DFT results

UZrCo2 (Fm-3m, No. 225) was studied in r2SCAN meta-GGA, where its largest atomic moment equals 2.24 μB, its magnetisation equals 0.15 T, its size of the spin polarisation at Fermi level equals 40 % and its lead of parallel spins over the best other order equals -94 meV per magnetic atom.
Lu5YCu4 (P4mm, No. 99) was studied in r2SCAN meta-GGA (remark: the magnetic order is undecided), where its largest atomic moment equals 0.20 μB, its magnetisation equals 0.00 T, its size of the spin polarisation at Fermi level equals 0.0 % and its lead of parallel spins over the best other order equals -1 meV per magnetic atom.
Cs2CuFeCl6 (I4/mmm) was studied in r2SCAN meta-GGA, where its largest atomic moment equals 3.86 μB, its magnetisation equals 0.00 T and its lead of parallel spins over the best other order equals -74.6 meV per magnetic atom.
Within r2SCAN meta-GGA, Sr2NbMoO6 (P21/c, No. 14) is found to have a largest atomic moment of 1.40 μB and a magnetisation of 0.00 T.
Within r2SCAN+U, Li2NiF5 (Immm, No. 71) is found to have a largest atomic moment of 0.89 μB, a magnetisation of 0.00 T and a lead of parallel spins over the best other order of -77.6 meV per magnetic atom.
Within r2SCAN+U, FeB2O3F2 (P2/c, No. 13) (remark: the magnetic order is undecided) is found to have a largest atomic moment of 3.45 μB, a magnetisation of 0.60 T and a lead of parallel spins over the best other order of 0.0 meV per magnetic atom.
Within DFT (PBE), CaGdMg2 (Fm-3m, No. 225) is found to have a largest atomic moment of 7.21 μB, a magnetisation of 0.00 T, a size of the spin polarisation at Fermi level of 0.0 % and a lead of parallel spins over the best other order of -40 meV per magnetic atom.
Within DFT (PBE), YNi8 (I4/mmm, No. 139) is found to have a largest atomic moment of 0.49 μB, a magnetisation of 0.33 T, a size of the spin polarisation at Fermi level of 70 % and a lead of parallel spins over the best other order of 16 meV per magnetic atom.